Computed values

* Be2Si2BiAs3 (C2): HSE06 cell volume (Z = 2) 329.2 Å³
* Mg3Pd5AuZn3 (Imm2): PBEsol cell volume (Z = 2) 353.8 Å³
* Cr3Si-type trimolybdenum silicide: r²SCAN cell volume (8 atoms) 116.6 Å³
* Sr2C3 (I-43d): r²SCAN cell volume (Z = 8) 726.4 Å³
* MgZnO2 (R-3m): LDA cell volume (hexagonal axes) 110.7 Å³, number of atoms in the cell 12
* Ni8AuInSn2 (P3m1): PBEsol cell volume 159.2 Å³, number of atoms in the cell 12, volume per atom 13.27 Å³
* BaPbSn2O6 (P4/mmm): r²SCAN cell volume (Z = 1) 138.2 Å³
* Sr3CaZn4O8 (Pm): MACE-MPA-0 (machine-learned potential) cell volume 221.9 Å³, number of atoms in the cell 16
* Gd2Co7-type Y2Ni7: r²SCAN cell volume (hexagonal axes) 745.7 Å³, number of atoms in the cell 54
* Li3Mg2Cr3O8 (F222): r²SCAN+U cell volume (Z = 4) 561.3 Å³
* Hf2TiTe6 (C2/m): optB88-vdW cell volume (18 atoms) 552.5 Å³
* SnPbSi4Ge6 (C222): PBEsol cell volume (Z = 2) 574.0 Å³
* Sc2BrCl2 (C2/m): HSEsol cell volume 477.6 Å³, number of atoms in the cell 20
* AlPdGa (P-6m2): r²SCAN cell volume (Z = 1) 45.88 Å³
* diamond cubic elemental tin: mBEEF cell volume 281.8 Å³, number of atoms in the cell 8
* Hf4CdC3 (P6_3/mmc): PBEsol cell volume 235.2 Å³, number of formula units Z 2